formula  space group  system  theory  result
Sc5Ni2Cu  I4/mcm  -  DFT-r2SCAN  NN Ni–Ni separation 2.61 angstrom; minimum scandium–nickel bond distance d_min 2.66 angstrom; minimum scandium–copper bond distance d_min 2.93 angstrom
PtTi3Te6  R-3  -  DFT-r2SCAN  avg. Bader charge (Pt) -0.38 e; avg. Bader charge (Ti) 1.44 e; avg. Bader charge (Te) -0.66 e
ScPo  P63/mmc  -  G0W0@r²SCAN  G0W0 electron lifetime at 2 eV 1.3 fs; G0W0 electron inelastic mean free path at 2 eV 0.3 nm; G0W0 electron inelastic mean free path at 5 eV 0.5 nm; inelastic lifetime τ of 2 eV holes in the G0W0 approximation 13.3 fs; hot-hole inelastic mean free path λh at 2 eV from one-shot GW 6.5 nm
Mg2CdHgSe4  Cm  (010) surface plane, 4.3 Å film  HISS+SOC  surface electron affinity (EA) 3.45 eV
Fr4TlBr5  I4  -  r²SCAN+rVV10  hull distance 60 meV per atom; density 5.29 g cm⁻³; formation energy with SOC -1.708 eV atom⁻¹
C8H12I2  C2/c  -  r²SCAN+rVV10  effective electron mass in the b direction 1.6 m_e; effective mass of electrons at an angle of 5° to [10−1] 1.7 m_e; effective mass of electrons at an angle of 4° to [101] 4.7 m_e
ScHfIrAg  F-43m  -  DFT-PBEsol  softest optical mode frequency at q = 0 (negative if unstable) 76.95 cm⁻¹; λe-ph 0.717; average distance an electron travels between collisions at 300 K 2.881 nm
CuInCr4S8  F-43m  -  DFT-r2SCAN  hull distance 0.0 meV per atom; cohesive energy (E_coh) 4.11 eV atom⁻¹; density 4.18 g cm⁻³